Calculated properties

ScMnPt2(1 0 0) (space group #139), 6.1 Å thick film by GGA-PBEsol => work function φ 4.1 eV
Nb0.062Zr0.938O2 (space group #14), chemically disordered alloy by r²SCAN => average sphere-integrated spin moment magnitude per Nb atom 0.44 Bohr magnetons